Compound & Space group & Method & Remark & Result \\
\hline
Au3Sn3BiSb2 & P1 & MACE-MPA-0 (machine-learned potential) & - & unit cell volume 240.3 Å³; number of atoms in the cell 9 \\
Mo3Ge & P4/mmm, no. 123 & DFT (PBEsol) & - & conventional cell volume 59.79 Å³; number of atoms in the cell 4 \\
wurtzite CdSe & P63mc & r2SCAN meta-GGA & - & unit-cell volume (Z = 2) 115.7 Å³ \\
Sc6Ru3Pd2 & Immm, no. 71 & SOGGA & - & unit cell volume 384.7 Å³; number of formula units Z 2; volume per atom 17.48 Å³ \\
Ni2GeSi & P21/m & DFT (PBE) & - & unit cell volume 104.8 Å³; number of formula units Z 2; volume per atom 13.10 Å³ \\
CaAg2Se4 & I41/a & DFT (PBEsol) & - & volume of the unit cell 669.7 Å³; number of formula units Z 4 \\
Ca2Hf7O16 & P-31c, no. 163 & r2SCAN meta-GGA & - & volume of the unit cell 609.0 Å³; number of formula units Z 2 \\
Ca2MoSeO8 & I-4 & DFT (PBEsol) & - & volume of the unit cell (Z = 2) 301.3 Å³ \\
CoNiSi2 & Pmc21, no. 26 & r2SCAN meta-GGA & - & unit cell volume 93.44 Å³; number of formula units Z 2; volume per atom 11.68 Å³ \\
La2Rh3Ga & R-3m, no. 166 & r2SCAN meta-GGA & - & conventional cell volume (hexagonal axes, 18 atoms) 343.1 Å³; volume per atom 19.06 Å³ \\
Au3Al3Se5S & Cm, no. 8 & HISS & - & unit cell volume 529.3 Å³; number of formula units Z 2 \\
Pb4Ir2Pt2C3N & Fmmm, no. 69 & r2SCAN meta-GGA & doubtful: two programs disagree under PBEsol & unit-cell volume 918.0 Å³; number of formula units Z 4 \\
Li3YMn2Zr2N6 & P3m1, no. 156 & r2SCAN meta-GGA & - & unit-cell volume 160.0 Å³; number of atoms in the cell 14 \\
2H-SiC & P63mc & DFT-LDA & - & unit-cell volume 40.33 Å³; number of atoms in the cell 4 \\
ScH2F & P4/mmm, no. 123 & PET-MAD-S 1.6 (machine-learned potential) & - & volume of the unit cell 61.04 Å³; number of atoms in the cell 4; volume per atom 15.26 Å³ \\
U2RuGa8 & P4/mmm, no. 123 & r2SCAN meta-GGA & - & unit cell volume 204.2 Å³; number of atoms in the cell 11 \\
Pt5Cu3 & P4/mmm, no. 123 & r2SCAN+SOC & - & cell volume 111.3 Å³; number of formula units Z 1 \\
TaNi5 & C2/m & r2SCAN meta-GGA & - & unit cell volume 137.8 Å³; number of atoms in the cell 12 \\
BaCu2SnSe4 & Ama2, no. 40 & r2SCAN+rVV10 & - & cell volume V (Z = 4) 835.5 Å³ \\
MgZr8 & P6/mmm, no. 191 & DFT (PBEsol) & - & unit cell volume (9 atoms) 197.0 Å³ \\
Mo7Ir & Pm-3, no. 200 & DFT (PBEsol) & - & cell volume V (8 atoms) 122.4 Å³ \\
Pt2Ag3Zn4 & C2/m, no. 12 & r2SCAN meta-GGA & - & volume of the conventional unit cell (18 atoms) 271.4 Å³; volume per atom 15.08 Å³ \\
bcc In & - & PET-OMat-S (machine-learned potential) & - & unit cell volume (2 atoms) 55.32 Å³; volume per atom 27.66 Å³ \\
orthorhombic PtSi & - & MACE-MPA-0 (machine-learned potential) & - & volume of the conventional unit cell 121.4 Å³; number of formula units Z 4 \\